First-principles data

AM05 run on AgAlSe2 (space group P42/m) finished: formation energy = -0.51 eV per atom